Simulation summary

## Cu3ZnTe4 [P-43m]
DFT (r2SCAN) results
volume of the conventional unit cell (8 atoms): 192.4 Å³

## Sc3Te2Se [P-3m1]
MS1 results
volume of the conventional unit cell: 143.4 Å³
number of formula units Z: 1
volume per atom: 23.90 Å³

## BaSnSeO6 [P312]
r2SCAN+D3(BJ) results
volume of the unit cell: 132.9 Å³
number of atoms in the cell: 9

## MgZnSeS [P3m1]
r2SCAN+rVV10 results
conventional cell volume: 90.20 Å³
number of atoms in the cell: 4

## Zr5TiSi4 [P4/m]
DFT (PBEsol) results
unit-cell volume: 177.3 Å³
number of formula units Z: 1

## GaAl3N4 [R3m]
DFT (r2SCAN) results
unit cell volume (hexagonal axes): 256.0 Å³
number of atoms in the cell: 24

## CaTi2Ir2 [I4/mmm]
PET-OMat-S (machine-learned potential) results
unit-cell volume: 196.8 Å³
number of formula units Z: 2

## RbLiZnTe2 [I-4m2]
r2SCAN+rVV10 results
unit cell volume (10 atoms): 291.0 Å³

## CoRhGe [Pnma]
DFT (PBEsol) results
unit cell volume (12 atoms): 150.1 Å³

## Ga4AlIn3P8 [Pm]
DFT (PBEsol) results
volume of the unit cell (16 atoms): 352.2 Å³

## Sr2Ru4Si2AsP [Amm2]
DFT (r2SCAN) results
volume of the unit cell: 367.8 Å³
number of formula units Z: 2
volume per atom: 18.39 Å³

## TlAsSe2 [P1]
DFT (r2SCAN) results
cell volume V (Z = 2): 239.3 Å³

## KSrTlCl6 [P312]
MACE-MPA-0 (machine-learned potential) results
unit cell volume (9 atoms): 306.0 Å³

## Bi2ZnTiO6 (bismuth zinc titanate) [I4mm]
r2SCAN+rVV10 results
conventional cell volume (20 atoms): 261.6 Å³

## Ga3B2As4Sb [Cm]
DFT (PBEsol) results
conventional cell volume: 392.0 Å³
number of formula units Z: 2

## Pd2PtCu5 [Cmmm]
DFT (PBEsol) results
cell volume: 204.3 Å³
number of formula units Z: 2

## Li2ZnSiSe2Te2 [C2]
DFT (r2SCAN) results
unit cell volume: 406.9 Å³
number of atoms in the cell: 16

## AuNb2Se4 [P3m1]
r2SCAN+rVV10 results
volume of the unit cell (Z = 1): 148.5 Å³

## Sc2IrAg [Fm-3m]
DFT (PBEsol) results
volume of the unit cell (16 atoms): 280.5 Å³
volume per atom: 17.53 Å³

## RbGeCl2F [P21/m]
r2SCAN+rVV10 results
unit cell volume: 291.2 Å³
number of formula units Z: 2

## Ti6Ga2O [Fm-3m]
SG4 results
unit-cell volume (Z = 4): 519.9 Å³
volume per atom: 14.44 Å³

## SrAg2Ta2O7 [I4/mmm]
r2SCAN+rVV10 results
cell volume V (24 atoms): 329.5 Å³

## Rh3CuAl2 [P3m1]
mBEEF results
unit-cell volume: 80.38 Å³
number of formula units Z: 1

## KCu3S2 [R-3m]
optB88-vdW results
volume of the conventional unit cell (hexagonal axes, 18 atoms): 334.6 Å³